According to r²SCAN with HSE06 band edges, interstitial H in CuInHfS4 (Imma) has an ε(-/+) − Ev of 1.15 eV and an Ec − ε(-/+) of 0.15 eV.
According to HSE06 hybrid DFT, a substitutional sulfur dopant paired with a substitutional phosphorus dopant (S_Ge–P_Ge) in α-germanium (remark: at or just beyond a band edge in HSE06) has an ε(-/+) − Ev of 0.81 eV and an Ec − ε(-/+) of -0.06 eV.
According to r²SCAN with HSE06 band edges, nitrogen substituting for sulfur (N_S) in cubic ZIS has an ε(2+/3+) − Ev of 0.70 eV and an Ec − ε(2+/3+) of 1.66 eV.
At the HSE06 hybrid DFT level, a native phosphorus interstitial (P_i) in ordered GaAs0.75P0.25 (#215) shows an ε(0/+) − Ev of 0.76 eV, an Ec − ε(0/+) of 0.91 eV, an ε(-/0) − Ev of 0.88 eV and an Ec − ε(-/0) of 0.79 eV.
At the r²SCAN with HSE06 band edges level, nitrogen substituting for oxygen (N_O) in ordered Sr0.5Ca0.5O (#141) shows an ε(2+/3+) − Ev of 0.11 eV, an Ec − ε(2+/3+) of 4.91 eV, an ε(+/2+) − Ev of 1.06 eV, an Ec − ε(+/2+) of 3.96 eV, an ε(0/+) − Ev of 1.12 eV and an Ec − ε(0/+) of 3.89 eV.
At the DD-RSH-CAM level, interstitial hydrogen (H_i) in W3Se4S2 (#187) (remark: The perfect crystal gains by a distortion that a defect or a carrier set off in another calculation, so it is probably unstable at 0 K, and these numbers are for the undistorted form) shows an ε(0/+) − Ev of 1.11 eV and an Ec − ε(0/+) of 0.06 eV.
At the r²SCAN+rVV10 with HSE06 band edges level, F vacancy in AsSF (P21/m) (remark: further charges may be stable) shows an ε(0/+) − Ev of 1.23 eV, an Ec − ε(0/+) of 2.22 eV, an ε(-/0) − Ev of 2.30 eV and an Ec − ε(-/0) of 1.15 eV.
According to HSE06 hybrid DFT, antimony substituting for tin paired with fluorine substituting for oxygen (Sb_Sn–F_O) in rutile tin dioxide (#136) (remark: at or just beyond a band edge in HSE06) has an ε(0/2+) − Ev of 2.89 eV and an Ec − ε(0/2+) of -0.05 eV.
At the r²SCAN with HSE06 band edges level, N on Se's site in RhSbSe (P213) shows an ε(0/+) − Ev of 0.19 eV, an Ec − ε(0/+) of 1.00 eV, an ε(-/0) − Ev of 0.55 eV and an Ec − ε(-/0) of 0.64 eV.
According to PBE0, magnesium substituting for aluminum paired with hafnium substituting for aluminum (Mg_Al–Hf_Al) in corundum (aluminum oxide) has an ε(0/+) − Ev of 0.74 eV, an ε(-/0) − Ev of 7.61 eV and an ε(2-/-) − Ev of 8.09 eV.
At the HSE06 hybrid DFT level, interstitial hydrogen (H_i) in stannite CZTSe shows an ε(0/+) − Ev of 0.60 eV and an Ec − ε(0/+) of 0.01 eV.
According to r²SCAN with HSE06 band edges, a native tin interstitial (Sn_i) in tetragonal perovskite strontium stannate (remark: further charges may be stable) has an ε(2+/4+) − Ev of 2.13 eV, an Ec − ε(2+/4+) of 1.35 eV, an ε(+/2+) − Ev of 3.42 eV, an Ec − ε(+/2+) of 0.05 eV, an ε(0/+) − Ev of 3.46 eV and an Ec − ε(0/+) of 0.01 eV.
According to HSE06 hybrid DFT, a gallium antisite on the nitrogen site (Ga_N) in Mg2GaPN4 (#31) (Wyckoff site 4b, x = 0.22, y = 0.81, z = 0.09) (remark: further charges may be stable) has an ε(3+/4+) − Ev of 0.35 eV, an Ec − ε(3+/4+) of 3.70 eV, an ε(2+/3+) − Ev of 0.86 eV, an Ec − ε(2+/3+) of 3.19 eV, an ε(+/2+) − Ev of 1.47 eV and an Ec − ε(+/2+) of 2.58 eV.
At the HSE06 hybrid DFT level, a native molybdenum interstitial (Mo_i) in barium trimolybdate (#14) shows an ε(5+/6+) − Ev of 1.30 eV, an Ec − ε(5+/6+) of 2.46 eV, an ε(2+/3+) − Ev of 2.66 eV and an Ec − ε(2+/3+) of 1.10 eV.
At the r²SCAN with HSE06 band edges level, fluorine substituting for oxygen (F_O) in Ba(ClO3)2·H2O (#15) (4e site (0, 0.8, 0.25)) (remark: further charges may be stable) shows an ε(0/+) − Ev of 2.80 eV, an Ec − ε(0/+) of 4.30 eV, an ε(-/0) − Ev of 3.68 eV and an Ec − ε(-/0) of 3.42 eV.
According to HSE06 hybrid DFT, interstitial hydrogen (H_i) in cubic yttria (#206) has an ε(-/+) − Ev of 3.49 eV and an Ec − ε(-/+) of 2.17 eV.
At the HSE06 hybrid DFT level, a gallium antisite on the selenium site (Ga_Se) in chalcopyrite AGSe (#122) (remark: further charges may be stable) shows an ε(+/3+) − Ev of 0.17 eV, an Ec − ε(+/3+) of 1.27 eV, an ε(0/+) − Ev of 0.84 eV, an Ec − ε(0/+) of 0.60 eV, an ε(-/0) − Ev of 1.18 eV and an Ec − ε(-/0) of 0.26 eV.
At the r²SCAN with HSE06 band edges level, an yttrium-site vacancy (V_Y) in Y4Hf3O12 (#2) (lattice site 2i, frac. coords [0.11, 0.13, 0.4]) shows an ε(0/+) − Ev of 1.19 eV, an Ec − ε(0/+) of 4.93 eV, an ε(3-/2-) − Ev of 1.87 eV and an Ec − ε(3-/2-) of 4.25 eV.
At the r²SCAN with HSE06 band edges level, phosphorus substituting for silicon (P_Si) in BaZn2Si2O7 (#63) shows an ε(-/+) − Ev of 4.88 eV and an Ec − ε(-/+) of 0.38 eV.
According to HSE06 hybrid DFT, a native nitrogen interstitial (N_i) in ordered Ga0.25Al0.75N (#31) has an ε(+/2+) − Ev of 0.34 eV, an Ec − ε(+/2+) of 4.62 eV, an ε(0/+) − Ev of 2.12 eV, an Ec − ε(0/+) of 2.84 eV, an ε(-/0) − Ev of 2.54 eV and an Ec − ε(-/0) of 2.43 eV.
At the HSE06 hybrid DFT level, a sulfur-site vacancy (V_S) in KTbS2 (#166) (remark: further charges may be stable; 4f levels left out) shows an ε(+/2+) − Ev of 2.00 eV, an Ec − ε(+/2+) of 1.20 eV, an ε(0/+) − Ev of 2.86 eV and an Ec − ε(0/+) of 0.34 eV.
At the HSE06 hybrid DFT level, Te vacancy in Ag2InGaTe4 (I-4) (remark: further charges may be stable) shows an ε(0/2+) − Ev of 0.33 eV, an Ec − ε(0/2+) of 0.80 eV, an ε(2-/0) − Ev of 0.87 eV and an Ec − ε(2-/0) of 0.26 eV.
According to r²SCAN with HSE06 band edges, antimony substituting for tellurium (Sb_Te) in YAlTeO6 (#163) (remark: further charges may be stable) has an ε(-/0) − Ev of 1.57 eV and an Ec − ε(-/0) of 4.07 eV.
According to DD-RSH-CAM, a native oxygen interstitial (O_i) in BaAl4O7 (#62) has an ε(0/+) − Ev of 2.65 eV, an Ec − ε(0/+) of 5.70 eV, an ε(2-/0) − Ev of 4.41 eV and an Ec − ε(2-/0) of 3.94 eV.
At the HSE06 hybrid DFT level, a zinc antisite on the sulfur site (Zn_S) in ordered Mg0.2Zn0.8S (#156) (Wyckoff position 1b at (1/3, 2/3, 0.82)) shows an ε(+/2+) − Ev of 1.82 eV, an Ec − ε(+/2+) of 1.63 eV, an ε(0/+) − Ev of 2.11 eV, an Ec − ε(0/+) of 1.34 eV, an ε(-/0) − Ev of 3.02 eV and an Ec − ε(-/0) of 0.43 eV.
According to HSE06 hybrid DFT, magnesium substituting for hafnium paired with calcium substituting for hafnium (Mg_Hf–Ca_Hf) in monoclinic hafnia (remark: the host may rearrange around Ca_Hf–Mg_Hf(0); the host may rearrange around Ca_Hf–Mg_Hf(-2)) has an ε(2-/0) − Ev of 1.35 eV and an Ec − ε(2-/0) of 4.34 eV.
According to HSE06 hybrid DFT, interstitial fluorine paired with fluorine substituting for oxygen (F_i–F_O) in α-quartz silica (#154) has an ε(2-/0) − Ev of 7.07 eV and an Ec − ε(2-/0) of 0.71 eV.
According to r2SCAN meta-GGA, magnesium substituting for gallium paired with iron substituting for gallium (Mg_Ga–Fe_Ga) in hexagonal gallium nitride has an ε(-/0) − Ev of 0.53 eV.
According to HSE06 hybrid DFT, a gold-site vacancy (V_Au) in Ba4AgAuO6 (#63) has an ε(2-/-) − Ev of 1.36 eV, an Ec − ε(2-/-) of 1.70 eV, an ε(3-/2-) − Ev of 1.57 eV and an Ec − ε(3-/2-) of 1.49 eV.
At the r²SCAN with HSE06 band edges level, chlorine substituting for oxygen (Cl_O) in LaV3O9 (#11) (2e site (0.07, 0.25, 0.35)) (remark: further charges may be stable) shows an ε(0/+) − Ev of 2.74 eV and an Ec − ε(0/+) of 1.47 eV.
According to r²SCAN with HSE06 band edges, a germanium antisite on the tin site (Ge_Sn) in ordered Sn0.75Ge0.25O2 (#71) (4f position, fractional coordinates 0.25, 0.5, 0) has an ε(0/+) − Ev of 0.52 eV and an Ec − ε(0/+) of 2.36 eV.
At the r²SCAN+rVV10 with HSE06 band edges level, an antimony-site vacancy (V_Sb) in hexagonal rubidium antimonide (remark: further charges may be stable) shows an ε(+/2+) − Ev of 0.21 eV, an Ec − ε(+/2+) of 0.44 eV, an ε(0/+) − Ev of 0.63 eV and an Ec − ε(0/+) of 0.02 eV.